When Fe3MoV4 (No. 47) is calculated with r2SCAN, the mean Bader charge (V) is 0.75 e, the mean Bader charge (Mo) is -0.73 e and the mean Bader charge (Fe) is -0.76 e. When PdCa4N (No. 15) is calculated with r2SCAN, the mean Bader charge (Ca) is 1.21 e, the mean Bader charge (Pd) is -2.72 e and the mean Bader charge (N) is -2.11 e. We ran r2SCAN+U on PuKRb2Cl6 (No. 14) and found that its mean Bader charge (Rb) is 0.88 e, its mean Bader charge (K) is 0.86 e, its mean Bader charge (Pu) is 2.06 e and its mean Bader charge (Cl) is -0.78 e. We ran r2SCAN+rVV10 on Ba8Pt3Au (R-3m) and found that its mean Bader charge (Ba) is 0.87 e, its mean Bader charge (Pt) is -1.79 e and its mean Bader charge (Au) is -1.54 e. When Cu2CoSc8 (No. 12) is calculated with r2SCAN, the mean Bader charge (Sc) is 1.18 e, the mean Bader charge (Co) is -3.54 e and the mean Bader charge (Cu) is -2.94 e. When Ni2Y5As (No. 140) is calculated with r2SCAN, the mean Bader charge (Y) is 1.32 e, the mean Bader charge (Ni) is -2.15 e and the mean Bader charge (As) is -2.14 e. When GdS2Br2 (No. 2) is calculated with r2SCAN+rVV10, the mean Bader charge (Gd) is 1.94 e, the mean Bader charge (S) is -0.30 e and the mean Bader charge (Br) is -0.67 e. When NbCsSBr4 (No. 5) is calculated with r2SCAN+rVV10, the mean Bader charge (Cs) is 0.86 e, the mean Bader charge (Nb) is 2.04 e, the mean Bader charge (S) is -0.68 e and the mean Bader charge (Br) is -0.55 e. We ran r2SCAN on Au3Cu4Mg2 (No. 12) and found that its mean Bader charge (Mg) is 1.62 e, its mean Bader charge (Cu) is -0.09 e and its mean Bader charge (Au) is -0.95 e. We ran r2SCAN on PdAgO2 (No. 12) and found that its mean Bader charge (Ag) is 0.56 e, its mean Bader charge (Pd) is 1.22 e and its mean Bader charge (O) is -0.89 e. When Ca8AsP3I4 (No. 166) is calculated with r2SCAN+rVV10, the mean Bader charge (Ca) is 1.45 e, the mean Bader charge (As) is -2.02 e, the mean Bader charge (P) is -2.06 e and the mean Bader charge (I) is -0.86 e. When InAuNb4C2 (No. 187) is calculated with r2SCAN, the mean Bader charge (Nb) is 1.35 e, the mean Bader charge (Au) is -1.08 e, the mean Bader charge (In) is -0.53 e and the mean Bader charge (C) is -1.90 e. When Ni5YSi3 (No. 62) is calculated with r2SCAN, the mean Bader charge (Y) is 1.72 e, the mean Bader charge (Ni) is -0.42 e and the mean Bader charge (Si) is 0.13 e. We ran r2SCAN on HgRh2Se4 (Fd-3m) and found that its mean Bader charge (Hg) is 0.39 e, its mean Bader charge (Rh) is 0.38 e and its mean Bader charge (Se) is -0.28 e. When C11H11N3O (P-1) is calculated with r2SCAN+rVV10, the mean Bader charge (C) is 0.23 e, the mean Bader charge (H) is 0.16 e, the mean Bader charge (O) is -1.26 e and the mean Bader charge (N) is -1.00 e. We ran r2SCAN on Al3GaCu4La2 (No. 115) and found that its mean Bader charge (La) is 1.49 e, its mean Bader charge (Cu) is -1.38 e, its mean Bader charge (Ga) is -0.27 e and its mean Bader charge (Al) is 0.93 e. When CdNa6Ge2 (No. 12) is calculated with r2SCAN, the mean Bader charge (Na) is 0.75 e, the mean Bader charge (Cd) is -0.62 e and the mean Bader charge (Ge) is -1.95 e. When AuBa5P (No. 11) is calculated with r2SCAN+rVV10, the mean Bader charge (Ba) is 0.76 e, the mean Bader charge (Au) is -1.87 e and the mean Bader charge (P) is -1.91 e. We ran r2SCAN on ZnRb3B5O10 (No. 14) and found that its mean Bader charge (Rb) is 0.89 e, its mean Bader charge (Zn) is 1.34 e, its mean Bader charge (B) is 2.41 e and its mean Bader charge (O) is -1.61 e. We ran r2SCAN+rVV10 on C13H12N4O3S (No. 11) and found that its mean Bader charge (C) is 0.57 e, its mean Bader charge (H) is 0.09 e, its mean Bader charge (O) is -1.22 e, its mean Bader charge (N) is -1.28 e and its mean Bader charge (S) is 0.35 e. When Mn2PbTl3Cl9 (No. 164) is calculated with r2SCAN+U+rVV10, the mean Bader charge (Tl) is 0.80 e, the mean Bader charge (Pb) is 1.35 e, the mean Bader charge (Mn) is 1.46 e and the mean Bader charge (Cl) is -0.74 e. We ran r2SCAN on In6Cu4Y (No. 121) and found that its mean Bader charge (Y) is 1.55 e, its mean Bader charge (Cu) is -0.37 e and its mean Bader charge (In) is -0.01 e. We ran r2SCAN on AuHf3C2 (No. 194) and found that its mean Bader charge (Hf) is 1.90 e, its mean Bader charge (Au) is -1.37 e and its mean Bader charge (C) is -2.17 e. When CuNbSc (No. 129) is calculated with r2SCAN, the mean Bader charge (Sc) is 1.40 e, the mean Bader charge (Nb) is -0.51 e and the mean Bader charge (Cu) is -0.89 e.